With r2SCAN+D3(BJ)-ATM, we obtain for VAgGa2 (P4/mmm) a conventional cell volume of 59.65 Å³ and a number of atoms in the cell of 4.

With DFT (PBEsol), we obtain for PtCu (P4/nmm) a unit cell volume of 52.84 Å³ and a number of atoms in the cell of 4.

Calculations on AgCuZnSiSe4 (I-4) with PET-OMat-S (machine-learned potential) yield a volume of the unit cell of 373.7 Å³ and a number of formula units Z of 2.

Calculations on P2S8 (C2/c) with r2SCAN+D4 yield a unit cell volume (40 atoms) of 1022 Å³.

With DFT (PBEsol), we obtain for Hf2NiSn3 (R-3m) a unit cell volume (hexagonal axes) of 351.0 Å³ and a number of atoms in the cell of 18.

Calculations on AgReO4 (I41/amd) with r2SCAN meta-GGA yield a unit cell volume of 380.2 Å³ and a number of formula units Z of 4.

Calculations on Ba3Nb2O7 (I4/mmm) with DFT (PBEsol) yield a volume of the unit cell (24 atoms) of 354.7 Å³ and a volume per atom of 14.78 Å³.

With r2SCAN meta-GGA, we obtain for NbIr (Pmma) a cell volume (4 atoms) of 63.80 Å³.

Calculations on RbK2NpO4 (Pmna) with r2SCAN meta-GGA yield a volume of the unit cell of 361.3 Å³ and a number of atoms in the cell of 16.

Calculations on MgPdAgIn (F-43m) with MS-B86bl yield a unit cell volume (16 atoms) of 281.7 Å³.

With r2SCAN meta-GGA, we obtain for MgCl2 (Pnnm) a unit cell volume (6 atoms) of 130.2 Å³ and a volume per atom of 21.70 Å³.

With PET-OMAD-S (machine-learned potential), we obtain for TiPdPt6 (C2/m) a unit cell volume (Z = 2) of 237.6 Å³.

Calculations on ZnHf(BO3)2 (R-3) with r2SCAN+rVV10 yield a cell volume (hexagonal axes, 30 atoms) of 292.2 Å³ and a volume per atom of 9.740 Å³.

With r2SCAN+D3(BJ)-ATM, we obtain for Sc6RhP2 (P-62m) a unit cell volume of 170.9 Å³ and a number of formula units Z of 1.

With DFT (PBEsol), we obtain for V2SeTe (P-6m2) (remark: not the ground state) a conventional cell volume of 74.40 Å³, a number of formula units Z of 1 and a volume per atom of 18.60 Å³.

With MS1, we obtain for Rh6Pt (C2/m) a unit cell volume of 192.7 Å³ and a number of atoms in the cell of 14.

Calculations on Cr4N (P-43m) with DFT (PBEsol) yield a conventional cell volume of 55.22 Å³, a number of formula units Z of 1 and a volume per atom of 11.04 Å³.

With r2SCAN+rVV10, we obtain for CdInGaS4 (I-4) a unit cell volume (Z = 2) of 339.6 Å³.

Calculations on Ra3MoO6 (Fm-3m) with r2SCAN meta-GGA yield a volume of the unit cell of 731.6 Å³, a number of atoms in the cell of 40 and a volume per atom of 18.29 Å³.

Calculations on RbBaBiInO6 (F-43m) with r2SCAN meta-GGA yield a unit cell volume of 612.4 Å³, a number of atoms in the cell of 40 and a volume per atom of 15.31 Å³.

Calculations on Co2AgCuAl6 (P3m1) with r2SCAN meta-GGA yield a cell volume V (10 atoms) of 146.2 Å³.

With r2SCAN+U, we obtain for SrCaFe2O5 (Cc) a unit cell volume of 468.4 Å³ and a number of atoms in the cell of 36.

With DFT (PBEsol), we obtain for NbMoN2 (P-6m2) a volume of the unit cell of 40.55 Å³ and a number of formula units Z of 1.

Calculations on Ca2RhAlO6 (C2/m) with r2SCAN meta-GGA yield a volume of the conventional unit cell of 214.4 Å³ and a number of formula units Z of 2.